Computed values

## trigonal MgAg2Te2 [No. 164]
HSE06 hybrid DFT results
remark: doubtful
electron effective mass m*: 0.22 m_e